Computed values

| Compound | Space group | Theory | Result |
|---|---|---|---|
| MnInO3 | P63cm | r2SCAN+U | electrons per atom (filled shells, O 2p) 5.0; band centre from the valence band top (filled shells, O 2p) -3.22 eV |
| monoclinic K2PbZrS4 | P2/m | r2SCAN+rVV10 | electrons per atom (filled shells, K 3p) 6.0; band centre from the valence band top (filled shells, K 3p) -14.08 eV; electrons per atom (filled shells, Pb 6s) 1.9; band centre from the valence band top (filled shells, Pb 6s) -6.87 eV; electrons per atom (filled shells, Pb 6p) 1.6; electrons per atom (filled shells, Zr 4d) 2.5 |
| HfCu8Au3 | R3m | r²SCAN | electrons per atom (filled shells, Hf 5d) 3.2; band centre from the Fermi level (filled shells, Hf 5d) -3.18 eV; electrons per atom (filled shells, Cu 3d) 9.8; band centre from the Fermi level (filled shells, Cu 3d) -3.09 eV; electrons per atom (filled shells, Au 5d) 9.7; band centre from the Fermi level (filled shells, Au 5d) -4.82 eV |
| LiPuO2(PO4) | P-1 | r2SCAN+U | electrons per atom (filled shells, O 2p) 4.7; band centre from the valence band top (filled shells, O 2p) -2.66 eV |
| orthorhombic In3AlF6 | Immm | r²SCAN | electrons per atom (filled shells, F 2p) 5.6; band centre from the valence band top (filled shells, F 2p) -4.31 eV |
| orthorhombic CsMnSbSe3 | Cmc21 | r2SCAN+rVV10 | electrons per atom (filled shells, Sb 5p) 2.4; electrons per atom (filled shells, Se 4p) 4.8; band centre from the valence band top (filled shells, Se 4p) -2.53 eV |
| PtBiSb | P213 | r²SCAN | electrons per atom (filled shells, Pt 5d) 9.0; band centre from the Fermi level (filled shells, Pt 5d) -3.73 eV; electrons per atom (filled shells, Bi 6s) 1.8; band centre from the Fermi level (filled shells, Bi 6s) -11.03 eV; electrons per atom (filled shells, Bi 6p) 3.1; band centre from the Fermi level (filled shells, Bi 6p) -3.10 eV |
| tetragonal Hf3FeRu2 | P4/mmm | r²SCAN | electrons per atom (filled shells, Hf 5d) 2.9; band centre from the Fermi level (filled shells, Hf 5d) -2.73 eV; electrons per atom (filled shells, Fe 3d) 6.9; band centre from the Fermi level (filled shells, Fe 3d) -1.62 eV; electrons per atom (filled shells, Ru 4d) 7.4; band centre from the Fermi level (filled shells, Ru 4d) -2.77 eV |
| C8H14N2O2 | P-1 | r2SCAN+rVV10 | electrons per atom (filled shells, C 2p) 2.9; band centre from the valence band top (filled shells, C 2p) -4.63 eV; electrons per atom (filled shells, H 1s) 0.7; band centre from the valence band top (filled shells, H 1s) -4.81 eV; electrons per atom (filled shells, O 2p) 4.6; band centre from the valence band top (filled shells, O 2p) -2.66 eV |
| BaIrSn5 | P4/mmm | r²SCAN | electrons per atom (filled shells, Ba 5p) 5.9; band centre from the Fermi level (filled shells, Ba 5p) -13.77 eV; electrons per atom (filled shells, Ir 5d) 8.2; band centre from the Fermi level (filled shells, Ir 5d) -2.96 eV; electrons per atom (filled shells, Sn 5s) 1.6; band centre from the Fermi level (filled shells, Sn 5s) -7.14 eV |
| orthorhombic La2Cd3Sn3 | Pmmm | r²SCAN | electrons per atom (filled shells, Sn 5s) 1.5; band centre from the Fermi level (filled shells, Sn 5s) -7.09 eV; electrons per atom (filled shells, Sn 5p) 2.8; band centre from the Fermi level (filled shells, Sn 5p) -2.29 eV |
| orthorhombic ZnPt(NH3)4(C2O4)2·4H2O | Immm | r2SCAN+rVV10 | electrons per atom (filled shells, N 2p) 4.3; band centre from the valence band top (filled shells, N 2p) -6.02 eV; electrons per atom (filled shells, H 1s) 0.4; band centre from the valence band top (filled shells, H 1s) -7.31 eV; electrons per atom (filled shells, Zn 3d) 10; band centre from the valence band top (filled shells, Zn 3d) -4.03 eV |
| triclinic C16H16Ag2F6N2O6S4 | P-1 | r2SCAN+rVV10 | electrons per atom (filled shells, N 2p) 3.6; band centre from the valence band top (filled shells, N 2p) -5.15 eV; electrons per atom (filled shells, H 1s) 0.7; band centre from the valence band top (filled shells, H 1s) -6.08 eV; electrons per atom (filled shells, S 3p) 2.7; band centre from the valence band top (filled shells, S 3p) -4.77 eV |
| monoclinic Ca3Fe2Cu2As4 | P2/c | r²SCAN | electrons per atom (filled shells, As 4p) 4.6; band centre from the Fermi level (filled shells, As 4p) -3.18 eV |
| tetragonal La2GaBi4 | P-4m2 | r2SCAN+rVV10 | electrons per atom (filled shells, Bi 6s) 1.7; band centre from the Fermi level (filled shells, Bi 6s) -10.95 eV; electrons per atom (filled shells, Bi 6p) 3.3; band centre from the Fermi level (filled shells, Bi 6p) -2.51 eV |
| Ba2PdIn7 | P-4m2 | r²SCAN | electrons per atom (filled shells, Ba 5p) 6.0; band centre from the Fermi level (filled shells, Ba 5p) -14.00 eV; electrons per atom (filled shells, Pd 4d) 9.5; band centre from the Fermi level (filled shells, Pd 4d) -2.47 eV; electrons per atom (filled shells, In 5s) 1.1; band centre from the Fermi level (filled shells, In 5s) -5.72 eV |